DFT results

Q: What does DFT-PBEsol give for Zr2SiGe3 (C2)?
A: The unit-cell volume is 206.8 Å³ and the number of atoms in the cell is 12.

Q: What does SevenNet-l3i5 (machine-learned potential) give for TaRh (P4/mmm)?
A: The unit-cell volume (Z = 1) is 32.16 Å³ and the volume per atom is 16.08 Å³.

Task: estimate the HISS result for Ca2La4Sn2AsN (I4/mmm).
Answer: unit-cell volume (Z = 2) 598.3 Å³ and volume per atom 29.92 Å³

Q: What does r²SCAN+rVV10 give for ThCoGeH2 (P-6m2)?
A: The unit-cell volume is 63.45 Å³ and the number of atoms in the cell is 5.

Q: What does SevenNet-0 (machine-learned potential) give for Mn2CoNiP2 (P21/m)?
A: The unit-cell volume is 135.7 Å³ and the number of formula units Z is 2.

Q: What does r²SCAN+rVV10 give for SiP (R-3m)?
A: The unit-cell volume (hexagonal axes) is 244.8 Å³ and the number of atoms in the cell is 12.

Task: estimate the SevenNet-0 (machine-learned potential) result for Ge5Si2C (P3m1) (remark: doubtful: it relaxed to a cell whose proportions differ from the given one's by over 8%).
Answer: unit-cell volume (8 atoms) 151.6 Å³

Q: What does DFT-PBE give for MnFeNi6 (P4/mmm)?
A: The unit-cell volume (8 atoms) is 90.07 Å³ and the volume per atom is 11.26 Å³.

Task: estimate the PET-MAD-S 1.6 (machine-learned potential) result for WRuB4 (P-6m2).
Answer: unit-cell volume (Z = 1) 54.93 Å³

Q: What does DFT (r2SCAN) give for Fe(OH)3 (Cc)?
A: The unit-cell volume (Z = 4) is 211.1 Å³.

Task: estimate the DFT (r2SCAN) result for Ta6FeIr (Pm-3).
Answer: unit-cell volume (Z = 1) 132.5 Å³

Task: estimate the r²SCAN+D3 result for B2 IrAl (Pm-3m).
Answer: unit-cell volume 26.46 Å³, number of formula units Z 1 and volume per atom 13.23 Å³

Q: What does DFT-PBEsol give for La3YBiSb3 (Amm2)?
A: The unit-cell volume (16 atoms) is 523.5 Å³ and the volume per atom is 32.72 Å³.

Task: estimate the r²SCAN+D4 result for Lu2Cu2Se3S (P21).
Answer: unit-cell volume (16 atoms) 310.9 Å³ and volume per atom 19.43 Å³

Task: estimate the DFT-PBEsol result for La2TaNbO8 (Cm).
Answer: unit-cell volume 322.9 Å³, number of formula units Z 2 and volume per atom 13.46 Å³

Q: What does CHGNet 0.3.0 (machine-learned potential) give for monoclinic Cu2GeS3?
A: The unit-cell volume (24 atoms) is 450.0 Å³.

Task: estimate the PBE+D3 result for tetragonal TiRh.
Answer: unit-cell volume 28.86 Å³ and number of atoms in the cell 2

Q: What does DFT (r2SCAN) give for MnCoAl (Imma)?
A: The unit-cell volume is 160.3 Å³ and the number of formula units Z is 4.

Task: estimate the r²SCAN+U result for Cu2MoO4 (Fddd).
Answer: unit-cell volume 909.4 Å³ and number of formula units Z 8

Task: estimate the DFT-PBEsol result for RuCu (Amm2).
Answer: unit-cell volume 149.6 Å³, number of formula units Z 6 and volume per atom 12.47 Å³

Q: What does DFT (r2SCAN) give for Ca2Nd2Cu3O8 (I4/mmm)?
A: The unit-cell volume is 365.7 Å³ and the number of formula units Z is 2.

Task: estimate the rev-vdW-DF2 result for ordered BiSbS0.5Te2.5 (Cm).
Answer: unit-cell volume (20 atoms) 647.2 Å³

Task: estimate the r²SCAN+U result for MgMnF6 (R-3).
Answer: unit-cell volume (hexagonal axes, Z = 3) 281.0 Å³

Task: estimate the PET-OMAD-S (machine-learned potential) result for MgZnSe2 (Cmmm).
Answer: unit-cell volume 407.3 Å³ and number of formula units Z 4

Task: estimate the DFT (r2SCAN) result for CsBa2Sr2Ca2H5S4 (I4/mmm).
Answer: unit-cell volume 754.6 Å³, number of formula units Z 2 and volume per atom 23.58 Å³

Task: estimate the HSE06+D3 result for SbPSe4 (P-1).
Answer: unit-cell volume (12 atoms) 350.2 Å³

Task: estimate the CHGNet 0.3.0 (machine-learned potential) result for BaLaNiPO6 (Cm).
Answer: unit-cell volume (20 atoms) 234.4 Å³

Q: What does DFT (r2SCAN) give for CuSnAsSe3 (P21/m)?
A: The unit-cell volume (12 atoms) is 287.0 Å³.

Task: estimate the PET-OMat-S (machine-learned potential) result for ordered Hf1.5Zr0.5Ni2Au (Amm2).
Answer: unit-cell volume 324.4 Å³ and number of atoms in the cell 20

Q: What does PET-MAD-S 1.6+D3(BJ) (machine-learned potential) give for PbZnSeTe (R3m)?
A: The unit-cell volume (hexagonal axes) is 382.2 Å³ and the number of atoms in the cell is 12.

Task: estimate the DFT (r2SCAN) result for red bronze KMo3O9 (C2/m).
Answer: unit-cell volume 714.5 Å³, number of formula units Z 4 and volume per atom 13.74 Å³

Q: What does rigid-ion Morse (force field) give for Ruddlesden-Popper Sr2SnO4 (I4/mmm)?
A: The unit-cell volume is 210.4 Å³ and the number of atoms in the cell is 14.